Calculated properties

formula, space group, method, result
TiTa2Nb3N6, P3m1, PBEsol+DMFT, γ_el 7.64 mJ/(mol K²)
SrAgAs, P6₃/mmc, PET-OMAD-S (machine-learned potential), lowest q = 0 optical phonon frequency ν_opt (minus sign if imaginary) 52.57 cm⁻¹; mean linear thermal expansivity at 300 K 14.30 ×10⁻⁶ K⁻¹; in-plane (⊥ c) coefficient of linear thermal expansion at 300 K 17.29 ×10⁻⁶ K⁻¹; linear expansion coefficient α_∥c at 300 K 8.315 ×10⁻⁶ K⁻¹; thermodynamic Grüneisen parameter γ_th at 300 K 1.257; constant-pressure heat capacity (Cp) at 300 K 73.86 J/(mol K)